r2SCAN gives NaZnAs (space group P4/nmm) an energy above the convex hull of 0.0 meV atom⁻¹, an atomization energy per atom of 2.35 eV per atom and a ρ of 4.48 g/cm^3.
r2SCAN+rVV10 gives actinium bromide (space group P6_3/m) an energy above the convex hull of 0.0 meV atom⁻¹, an atomization energy per atom of 4.46 eV per atom, a ρ of 5.82 g/cm^3 and a formation energy with SOC of -2.385 eV per atom. Experimentally, it has a density of 5.85 g/cm³ (298 K).
r2SCAN+rVV10 gives K2BaThS4 (space group P2/m) an energy above the convex hull of 31 meV atom⁻¹, an atomization energy per atom of 4.91 eV per atom, a ρ of 3.99 g/cm^3 and a formation energy with SOC of -2.070 eV per atom.
r2SCAN+rVV10 predicts that C8H15F6N2P (space group P2_1/m) has an energy above the convex hull of 101 meV atom⁻¹, an atomization energy per atom of 4.38 eV per atom and a ρ of 1.66 g/cm^3.
r2SCAN gives MgIn2HfO6 (space group R3) an energy above the convex hull of 59 meV atom⁻¹, an atomization energy per atom of 5.59 eV per atom, a ρ of 7.26 g/cm^3 and a formation energy with SOC of -2.599 eV per atom.
r2SCAN+rVV10 predicts that UOAt (space group P4/nmm) has an energy above the convex hull of 0.0 meV atom⁻¹, a ρ of 9.76 g/cm^3 and a formation energy with SOC of -2.251 eV per atom.
r2SCAN+U gives Rb2HgPu3O12 (space group P-1) an energy above the convex hull of 70 meV atom⁻¹ and a ρ of 6.81 g/cm^3.
r2SCAN+U predicts that Li4MnRhO6 (space group C2) has an energy above the convex hull of 12 meV atom⁻¹ and a ρ of 4.53 g/cm^3.
r2SCAN+U predicts that MnTiO3 (space group C2/m) has an energy above the convex hull of 78 meV atom⁻¹ and a ρ of 4.27 g/cm^3. As measured, MnTiO3 (pyrophanite, R-3) has a density of 4.54 g/cm³ (specific gravity of mineral).
r2SCAN+rVV10 gives KPbLaBr6 (space group P-31c) an energy above the convex hull of 67 meV atom⁻¹, an atomization energy per atom of 3.67 eV per atom, a ρ of 4.16 g/cm^3 and a formation energy with SOC of -1.731 eV per atom.
r2SCAN predicts that K3Sr2PtO6 (space group C2/m) has an energy above the convex hull of 29 meV atom⁻¹, an atomization energy per atom of 4.19 eV per atom, a ρ of 4.99 g/cm^3 and a formation energy with SOC of -1.804 eV per atom.
r2SCAN gives BaRhV2O8 (space group P-3) an energy above the convex hull of 66 meV atom⁻¹, an atomization energy per atom of 5.60 eV per atom and a ρ of 4.51 g/cm^3.
r2SCAN+U predicts that SrCuAs2O7 (space group P2_1/c) has an energy above the convex hull of 0.0 meV atom⁻¹ and a ρ of 4.60 g/cm^3.
r2SCAN gives Ba3DyRu2O9 (space group P63/mmc) (remark: 4f levels left out) an energy above the convex hull of 0.0 meV atom⁻¹, a ρ of 6.99 g/cm^3 and a total magnetic moment without the 4f contribution of 0.00 μB per formula unit.
r2SCAN+rVV10 gives Sr2AcPaP4 (space group P2/m) an energy above the convex hull of 42 meV atom⁻¹, an atomization energy per atom of 5.07 eV per atom, a ρ of 5.64 g/cm^3 and a formation energy with SOC of -1.487 eV per atom.
r2SCAN+rVV10 gives PbGdAgSe3 (space group P2_1/m) an energy above the convex hull of 34 meV atom⁻¹, an atomization energy per atom of 4.24 eV per atom, a ρ of 7.60 g/cm^3 and a formation energy with SOC of -1.084 eV per atom.